Computed values

NaZnMoF6 (P-31c)
functional: r2SCAN+U
cell volume: 240.7 Å³
number of atoms in the cell: 18

TaW6Ti (P4/mmm)
functional: vdW-DF3-opt1
cell volume (Z = 1): 127.3 Å³

CrB-type NbB (Cmcm)
functional: PET-OMAD-S (machine-learned potential)
cell volume (8 atoms): 89.89 Å³

Sc3TiVSi3 (P-31m)
functional: PBE
cell volume: 272.3 Å³
number of formula units Z: 2

PbGe12Si3 (P3m1)
functional: BEEF-vdW
cell volume: 392.5 Å³
number of atoms in the cell: 16

In4PAs2Sb (Amm2)
functional: SevenNet-0 (machine-learned potential)
cell volume: 486.6 Å³
number of atoms in the cell: 16
volume per atom: 30.42 Å³

TiMo3 (P2/m)
functional: EAM (force field)
cell volume (Z = 1): 64.31 Å³

Ta8B3C (P422)
functional: r2SCAN
cell volume: 160.8 Å³
number of formula units Z: 1
volume per atom: 13.40 Å³

D88 Zr5Si3
functional: r2SCAN
cell volume: 308.6 Å³
number of formula units Z: 2

Ag3CuBr8 (R-3m)
functional: LDA
cell volume (hexagonal axes): 838.5 Å³
number of formula units Z: 3

PbSi7 (P3m1)
functional: PBEsol
cell volume (Z = 1): 175.4 Å³
volume per atom: 21.93 Å³

CuMn2Ge2O6(OH)4 (P21/c)
functional: r2SCAN
cell volume: 335.2 Å³
number of formula units Z: 2

Ti6AlGa2N3 (C2/m)
functional: HSE06
cell volume (Z = 2): 308.7 Å³

CsAu(SeO4)2 (C2/m)
functional: r2SCAN
cell volume: 410.2 Å³
number of formula units Z: 2

IrPt4NiSi4 (Pm)
functional: PBEsol
cell volume: 141.5 Å³
number of atoms in the cell: 10

cubic perovskite rubidium calcium hydride
functional: PET-OMat-S+D3(BJ) (machine-learned potential)
cell volume (5 atoms): 89.72 Å³
volume per atom: 17.94 Å³